DFT results

formula; symmetry; system; method; remark; result
CdZn₃SeTe₃; Amm2, no. 38; under biaxial strain of +1% in the (010) plane; DFT (PBEsol); -; minimum optical phonon frequency ω_min at the Γ point (imaginary modes negative) 37.98 cm^-1
Na₂CaHfS₄; P2/m, no. 10; -; r²SCAN shifted to the HSE06 gap; -; "calculated offset of the absorption onset above the band gap 0.28 eV; direct absorption onset at α = 10 μm⁻¹ 3.69 eV; direct absorption coefficient at 589 nm 0.00 per μm; photovoltaic efficiency limit of a 0.5 μm film from direct optical transitions 11.2 %"
Ba₂LaAg₅S₆; C2/m, no. 12; -; r2SCAN meta-GGA; -; "occupied La 4f band centre relative to the VBM -1.57 eV; S 3p orbital occupancy per atom 5.1; occupied S 3p band centre relative to the VBM -2.50 eV"
CH8N10; P-1; -; r²SCAN+rVV10 shifted to the HSE06 gap; -; "refractive index extrapolated to infinite wavelength 1.63; optical dielectric constant 2.65; index of refraction at 589 nm 1.65; optical birefringence (λ → ∞) 0.167; 589 nm birefringence 0.175; constringence 52"
CaV₃O₈; C2/m, no. 12; -; r²SCAN+U; has imaginary modes; "frequency of the most unstable phonon mode -32 cm^-1; phonon cut-off frequency ν_max 1009 cm^-1; highest LO phonon frequency at Γ 1007 cm^-1"
Ti₂Ge₃Si; Pmma, no. 51; -; r2SCAN meta-GGA; -; "phonon cut-off frequency ν_max 337 cm^-1; average phonon frequency 213 cm^-1; θD (from mean phonon frequency) 410 K; largest phonon band gap 0 cm^-1; zero-point energy 39.7 meV/atom; specific heat at constant volume at 298 K 0.398 kJ/(kg K)"
TaIrAl; I4mm, no. 107; -; PET-OMat-S (machine-learned potential); -; "elastic tensor component C44 129.9 GPa; Voigt-Reuss-Hill Poisson ratio ν_VRH 0.301; longitudinal acoustic velocity (polycrystalline average) 4.755 km s⁻¹; S-wave velocity of the polycrystalline material 2.539 km s⁻¹; Debye characteristic temperature from elastic data 338.9 K"
Ti₂NbAs₂; P4/mbm, no. 127; -; r2SCAN meta-GGA; -; "modulus of rigidity 65.7 GPa; Young's modulus 173 GPa; Poisson ratio (ν) 0.31; mass density 6.91 g/cm^3; bulk modulus 153 GPa; universal anisotropy factor AU 1.0"
K₃Fe₂(PO₄)₃; C2/c, no. 15; -; r²SCAN+U; -; "E_hull 0.0 meV/atom; mass density 3.00 g/cm^3"
Pu3F8; Pm-3m; -; r2SCAN meta-GGA; -; on-site magnetic moment m_Pu 4.74 μB
Ac₂ClF₅; Immm, no. 71; -; r2SCAN meta-GGA; -; "DOS effective mass md* of the conduction band 0.52 m₀; Nc at 300 K 9.5e+18 cm^-3; gap to the next-higher conduction band 1.24 eV; valence-band hole effective mass 9.8 m₀; hole DOS mass mdh 13 m₀; Nv at 300 K 1.2e+21 cm^-3"
a-(HfO₂)₀.₆₈₁(SiO₂)₀.₂₅₅(Ta₂O₅)₀.₀₆₄; -; -; r²SCAN+rVV10; a learned potential made the glass; "ρ 7.529 g/cm^3; Young's modulus 121.312 GPa; ⟨CN_cation⟩ 5.690; bond length (mean) 2.010 angstrom; formation energy relative to the pure elements -3.431 eV/atom"
Ti₃SeCl₇; P3, no. 143; 300 K; r²SCAN+U+rVV10; -; "κ-weighted median phonon group velocity for transport along the most conductive direction 1.9 km s⁻¹; τ_median of heat carriers along the axis of largest κ 10 ps"
La₃Ga₄Al₄; Immm, no. 71; -; r2SCAN meta-GGA; -; "real permittivity ε′ at 633 nm 1.6; optical dielectric constant (imaginary part, 633 nm) 25"
NaLiS; P4/nmm, no. 129; -; HSE06 hybrid DFT; -; average volume per atom 17.4 Å³ per atom
Ti₂NiIrCu₂Al₂; P-4m2, no. 115; -; r2SCAN meta-GGA; -; "plasma energy 3.18 eV; RMS Fermi velocity 2.84 ×10⁵ m/s; interconnect figure of merit ρλ 14.3 ×10⁻¹⁶ Ω m²; min. plasma freq. 3.07 eV; Drude plasma energy (maximum over directions) 3.40 eV; ρ × λ (best axis) 13.1 ×10⁻¹⁶ Ω m²"
Mg₄Ge₂Te₃; P6₃/mmc, no. 194; (11-21) face; r²SCAN+rVV10; -; γ_surf 0.64 J/m2
Hg3Zn5S6Se2; P3m1; -; r2SCAN meta-GGA; doubtful: the gap is so narrow that the bands may be inverted; average electron effective mass 0.08 m₀
ScRhCu₂; P4/mmm, no. 123; -; PET-MAD-S 1.6 (machine-learned potential); -; formation energy -0.48 eV/atom
HfZrAl₂; Amm2, no. 38; -; r2SCAN meta-GGA; -; mean imaginary part of the interband dielectric function from 800 to 2500 nm 21
LaPO₄; I4₁/amd, no. 141; -; r²SCAN with spin–orbit coupling; -; "valence-band spin splitting 0.00 meV; valence-band linear Rashba/Dresselhaus spin-splitting coefficient 0.00 eV Å; spin splitting of the conduction band 0.00 meV; spin-splitting coefficient α for conduction electrons 0.00 eV Å"
ScIn₇N₈; C2/m, no. 12; -; HSE06 hybrid DFT; -; "calculated max. energy gap near EF 1.399 eV; calculated energy of the lowest unoccupied state relative to the highest occupied state 1.399 eV"
YMoGe; Pnma, no. 62; -; r2SCAN meta-GGA; -; "electric field gradient Vzz at Y 2.54 ×10²¹ V/m²; Y quadrupolar asymmetry parameter ηQ 0.71; electric field gradient Vzz at Mo 5.38 ×10²¹ V/m²; Mo quadrupolar asymmetry parameter ηQ 0.95; magnitude of the Mo quadrupole coupling constant 2.86 MHz; max. NQR freq. (Mo) 0.764 MHz"
CoNb₃S₆; P6₃22, no. 182; -; r2SCAN meta-GGA; -; "linear thermal expansion coefficient αa at 300 K 7.1 ppm/°C; axial thermal expansivity (1/b)(db/dT) at 300 K 7.1 ppm/°C; c-axis CTE at 300 K 13.7 ppm/°C"